Lu3TlC [Pm-3m]
functional: r²SCAN + spin-orbit coupling
remark: The undoped crystal's own electrons and holes change the coefficient by 10 μV/K or more up to 10²⁰ per cm³ at 300 K, up to 10²⁰ at 600 K and up to 10²¹ at 900 K, and the second set's often at heavier doping and lower temperature too. Those values, of which some even have their sign reversed, hang on the overlap, and on giving electrons and holes the same relaxation time. r2SCAN can close a real gap. HSE06 gives these bands no gap
Seebeck coefficient at zero doping and 300 K with 1/τ(E) ∝ DOS(E): 23 μV K⁻¹
Seebeck coefficient at zero doping and 600 K with 1/τ(E) ∝ DOS(E): -6 μV K⁻¹
Seebeck coefficient at zero doping and 900 K with 1/τ(E) ∝ DOS(E): -20 μV K⁻¹

Ag₃Sn₂Ge₃P₆ [I4̄3m, cubic]
functional: r²SCAN + spin-orbit coupling
remark: The undoped crystal's own electrons and holes change the coefficient by 10 μV/K or more up to 10¹⁸ per cm³ at 300 K, up to 10²⁰ at 600 K and up to 10²⁰ at 900 K, and the second set's often at heavier doping and lower temperature too. Those values, of which some even have their sign reversed, hang on the gap, and on giving electrons and holes the same relaxation time. r2SCAN usually makes a gap too narrow. HSE06 gives these bands a gap of 0.49 eV
Seebeck coefficient at zero doping and 300 K with 1/τ(E) ∝ DOS(E): -501 μV K⁻¹
Seebeck coefficient at zero doping and 600 K with 1/τ(E) ∝ DOS(E): -224 μV K⁻¹
Seebeck coefficient at zero doping and 900 K with 1/τ(E) ∝ DOS(E): -116 μV K⁻¹